First-principles data

Q: What does PBEsol+U give for orthorhombic NaEuAsS$_{4}$ in Ama2?
A: The C11 is 48.6 GPa, the C12 is 16.2 GPa, the C13 is 28.4 GPa, the C22 is 52.1 GPa, the C23 is 18.9 GPa and the C33 is 62.0 GPa.

Q: What does r2SCAN give for monoclinic CuInSeS in Cc?
A: The K$_{0}$ is 67 GPa.

Q: What does r2SCAN give for monoclinic CuAlTeS in Cc?
A: The calculated E$_{g}$^dir is 1.82 eV and the calculated band gap including spin-orbit coupling is 1.80 eV.

Task: estimate the r2SCAN result for orthorhombic BaCuSi$_{2}$ in Pmmn.
Answer: density of states at the Fermi level 0.31 per eV per atom

Q: What does r2SCAN give for hexagonal Hf$_{2}$ZnN in P6$_{3}$/mmc?
A: The mass per unit volume is 11.66 g/cc, the formation energy ΔE$_{cp}$ relative to the most competing phases is 96 meV/atom, the cohesive energy of the solid is 5.79 eV/atom and the density of states at the Fermi level is 0.37 per eV per atom.

Task: estimate the r2SCAN result for Ru2FeSi in P4/mmm.
Answer: heat of formation -0.4 eV/atom

Q: What does r2SCAN give for monoclinic Zn$_{4}$MnOS$_{4}$ in Cm?
A: The E_above_hull is 91 meV/atom, the cohesive energy of the solid is 3.45 eV/atom and the mass per unit volume is 4.24 g/cc.

Task: estimate the r2SCAN result for rhombohedral La$_{4}$Mg$_{3}$Al in R$\bar{3}$m.
Answer: ħω_p 2.45 eV, rms band velocity at the Fermi level 2.49 ×10⁵ m/s, ρλ 22.0 ×10⁻¹⁶ Ω m², smallest principal plasma frequency 2.23 eV, maximum Drude plasma frequency 2.56 eV and product of bulk resistivity and mean free path (ρ$_{0λ}$) along the optimal axis 20.4 ×10⁻¹⁶ Ω m²

Task: estimate the PET-OMat-S (machine-learned potential) result for RbKLiP in P63mc.
Answer: C44 5.52 GPa, ν$_{H}$ 0.223, polycrystalline longitudinal sound velocity 3.052 km/s, shear sound speed (polycrystalline) 1.822 km/s and Debye temperature Θ$_{D}$ from the average sound velocity 186.4 K

Task: estimate the r2SCAN result for monoclinic TiGe$_{2}$O$_{6}$ in C2/c.
Answer: E_above_hull 51 meV/atom, cohesive energy of the solid 5.55 eV/atom and mass per unit volume 4.15 g/cc

Task: estimate the HSE06 result for monoclinic CuMgMn$_{3}$O$_{8}$ in C2/m.
Answer: calculated E$_{g}$^dir 3.05 eV

Task: estimate the r2SCAN result for the (20-1) surface of Ca6Al2O in C2/m (ending in 2 Ca over Al).
Answer: outward relaxation of surface Ca atoms relative to the slab center -0.16 Å

Task: estimate the r2SCAN result for substitutional Ge on the Si site in trigonal SrPt$_{2}$CuSi$_{2}$ in P$\bar{3}$m1 (sublattice concentration 1/8).
Answer: lattice parameter a 4.172 Å, lattice constant c 7.280 Å, mean distance between the dopant and its 7 nearest neighbours 2.675 Å and relative change in volume per atom 0.588 %

Q: What does HSE06 + spin-orbit coupling give for GaAs0.625Sb0.375/In0.375Ga0.625As on In0.375Al0.625As(001)?
A: The CBO (In$_{0.375}$Ga$_{0.625}$As − GaAs$_{0.625}$Sb$_{0.375}$) is -0.365 eV, the VBO (GaAs$_{0.625}$Sb$_{0.375}$ − In$_{0.375}$Ga$_{0.625}$As) is 0.325 eV, the calculated bandgap of GaAs$_{0.625}$Sb$_{0.375}$ is 0.766 eV and the calculated bandgap of In$_{0.375}$Ga$_{0.625}$As is 0.726 eV.

Task: estimate the a dielectric-dependent hybrid + spin-orbit coupling result for the CaZr$_{x}$Sn$_{1-x}$O$_{3}$ (x = 0.5)/SrZrO$_{3}$ interface (substrate: KTaO$_{3}$(001)) (remark: this method failed a lab check: barrier for electrons).
Answer: CBO (SrZrO$_{3}$ − CaZr$_{0.5}$Sn$_{0.5}$O$_{3}$) -0.595 eV

Q: What does r2SCAN+U+rVV10 give for monoclinic Fe(BF$_{4}$)$_{2}$ in C2/m?
A: The K$_{0}$ is 22 GPa.